Computed values

TaMoZnPt intermetallic in Pmmm by optB88-vdW → cell volume (Z = 1) 62.98 Å³
HfSiO4 (hafnium orthosilicate) in P2_1/c by PBEsol → cell volume 119.0 Å³, number of formula units Z 2